Simulation summary

Q: What does HSE06 hybrid DFT give for monoclinic Ag2PO3F (silver monofluorophosphate) (C2/c)?
A: The theoretical band gap is 2.67 eV.